{"formula": "LiMnF₃ (lithium manganese fluoride)", "sg": "R3c, #161", "xc": "r2SCAN+U, at 0 K, by one route", "P_s [μC/cm²]": 40.2}
{"formula": "C₈H₆CdClN₃O₃S", "sg": "P2₁, #4", "xc": "r2SCAN+rVV10", "P_s [μC/cm²]": 1.0, "upper bound on the polarization switching barrier [meV/atom]": 2.1, "upper bound to the double-well depth of the polar distortion [meV/atom]": 2.1, "upper bound on the ideal switching field [MV/cm]": 44.2, "total-energy difference E(nonpolar reference) − E(polar) [meV/atom]": 2.1}
{"formula": "HgCd3S4", "sg": "Pmn21", "xc": "r2SCAN+rVV10", "P_s [μC/cm²]": 52.9, "upper bound on the polarization switching barrier [meV/atom]": 78.5, "upper bound to the double-well depth of the polar distortion [meV/atom]": 78.5, "upper bound on the ideal switching field [MV/cm]": 19.8, "total-energy difference E(nonpolar reference) − E(polar) [meV/atom]": 78.5}
{"formula": "La3ScO6", "sg": "Cmc21", "xc": "r2SCAN", "P_s [μC/cm²]": 29.9, "upper bound on the polarization switching barrier [meV/atom]": 123, "upper bound to the double-well depth of the polar distortion [meV/atom]": 123, "upper bound on the ideal switching field [MV/cm]": 67.8, "total-energy difference E(nonpolar reference) − E(polar) [meV/atom]": 123}
{"formula": "CaNiO3", "sg": "P63mc", "xc": "r2SCAN+U", "P_s [μC/cm²]": 46.3, "upper bound on the polarization switching barrier [meV/atom]": 16.4, "upper bound to the double-well depth of the polar distortion [meV/atom]": -54.6, "upper bound on the ideal switching field [MV/cm]": 7.8, "total-energy difference E(nonpolar reference) − E(polar) [meV/atom]": 16.4}
{"formula": "CsV₄Se₈O₂₄Cl", "sg": "I4, #79", "xc": "r2SCAN+U", "P_s [μC/cm²]": 20.8, "upper bound on the polarization switching barrier [meV/atom]": 11.7}
{"formula": "calcium gallate", "sg": "Ama2, #40", "xc": "r2SCAN", "P_s [μC/cm²]": 111, "upper bound on the polarization switching barrier [meV/atom]": 271, "upper bound to the double-well depth of the polar distortion [meV/atom]": 271, "upper bound on the ideal switching field [MV/cm]": 54.2, "total-energy difference E(nonpolar reference) − E(polar) [meV/atom]": 271}